DFT results

SnS2O6 [Pa-3] was studied in SevenNet-l3i5 (machine-learned potential), where its unit-cell volume equals 555.6 Å³ and its number of atoms in the cell equals 36.